Calculated properties

Compound & Symmetry & Method & Result \\
\hline
h-indium manganite & P63cm & r²SCAN+U and HSE06 & largest longitudinal e 0.57 C/m²; largest longitudinal d 2.9 pC/N; largest shear d 3.5 pC/N; size of hydrostatic d 0.3 pC/N; largest longitudinal g 18.7 mV m/N; largest thickness coupling k2 0.7 % \\
Sm3NiAlS7 & P63 & r²SCAN and HSE06 & largest longitudinal e 0.98 C/m²; largest longitudinal d 15.6 pC/N; largest shear d 17.0 pC/N; size of hydrostatic d 4.0 pC/N; largest longitudinal g 107 mV m/N; largest thickness coupling k2 6.8 % \\
ZnNa2GeO4 & Pc & r²SCAN & largest longitudinal e 0.95 C/m²; largest longitudinal d 16.9 pC/N; largest shear d 26.0 pC/N; size of hydrostatic d 3.9 pC/N; largest longitudinal g 206 mV m/N; largest thickness coupling k2 12.3 % \\
NbTaCrO6 & P42nm & PBEsol+U & largest longitudinal e 0.42 C/m²; largest longitudinal d 1.8 pC/N; largest shear d 2.0 pC/N; size of hydrostatic d 0.2 pC/N; largest longitudinal g 8.0 mV m/N; largest thickness coupling k2 0.2 % \\
ZnCdS2 & I-42d & r²SCAN & largest longitudinal e 0.28 C/m²; largest longitudinal d 3.9 pC/N; largest shear d 7.0 pC/N; size of hydrostatic d 0.0 pC/N; largest longitudinal g 47.8 mV m/N; largest thickness coupling k2 0.8 % \\
V5Rb3O14 & P31m & r²SCAN & largest longitudinal e 0.50 C/m²; largest longitudinal d 14.5 pC/N; largest shear d 25.3 pC/N; size of hydrostatic d 12.1 pC/N; largest longitudinal g 274 mV m/N; largest thickness coupling k2 7.7 % \\
Zn3CdSe4 & Amm2 & r²SCAN+rVV10 and r²SCAN & largest longitudinal e 0.12 C/m²; largest longitudinal d 1.8 pC/N; largest shear d 3.3 pC/N; size of hydrostatic d 0.1 pC/N; largest longitudinal g 20.6 mV m/N; largest thickness coupling k2 0.2 % \\
TiMgCu2S4 & I-42m & r²SCAN & largest longitudinal e 0.15 C/m²; largest longitudinal d 2.4 pC/N; largest shear d 7.4 pC/N; size of hydrostatic d 0.0 pC/N; largest longitudinal g 23.4 mV m/N; largest thickness coupling k2 0.2 % \\
Sr2Zn2O2SeS & P3m1 & r²SCAN & largest longitudinal e 0.47 C/m²; largest longitudinal d 7.3 pC/N; largest shear d 12.5 pC/N; size of hydrostatic d 1.3 pC/N; largest longitudinal g 83.3 mV m/N; largest thickness coupling k2 2.1 % \\
FeTiTe & F-43m & r²SCAN & largest longitudinal e 2.09 C/m²; largest longitudinal d 15.0 pC/N; largest shear d 26.0 pC/N; size of hydrostatic d 0.0 pC/N; largest longitudinal g 41.7 mV m/N; largest thickness coupling k2 5.3 % \\
Ga2Se3 (gallium(III) selenide) & I41md & r²SCAN+rVV10 and r²SCAN & largest longitudinal e 0.09 C/m²; largest longitudinal d 1.7 pC/N; largest shear d 3.6 pC/N; size of hydrostatic d 1.4 pC/N; largest longitudinal g 23.1 mV m/N; largest thickness coupling k2 0.2 % \\
AgC4N3 (silver tricyanomethanide) & Ima2 & r²SCAN+rVV10 and r²SCAN & largest longitudinal e 0.60 C/m²; size of hydrostatic d 0.8 pC/N \\
Cr4Se3S3 & R3 & r²SCAN and PBEsol+U & largest longitudinal e 0.09 C/m²; largest longitudinal d 1.0 pC/N; largest shear d 2.1 pC/N; size of hydrostatic d 0.2 pC/N; largest longitudinal g 4.9 mV m/N; largest thickness coupling k2 0.0 % \\
RhSi2O(PO4)3 & P321 & r²SCAN & largest longitudinal e 0.02 C/m²; largest longitudinal d 0.3 pC/N; largest shear d 0.6 pC/N; size of hydrostatic d 0.0 pC/N; largest longitudinal g 5.8 mV m/N; largest thickness coupling k2 0.0 % \\
V3SnO8 & P1 & PBEsol+U & largest longitudinal e 1.79 C/m²; largest longitudinal d 6.2 pC/N; largest shear d 11.7 pC/N; size of hydrostatic d 6.2 pC/N; largest longitudinal g 22.4 mV m/N; largest thickness coupling k2 3.4 % \\
As2S5 & Fdd2 & r²SCAN+rVV10 and r²SCAN & largest longitudinal e 0.17 C/m²; size of hydrostatic d 5.8 pC/N; largest thickness coupling k2 4.1 %; largest clamped film e31f 0.26 C/m²; largest harvesting figure 1.0 GPa \\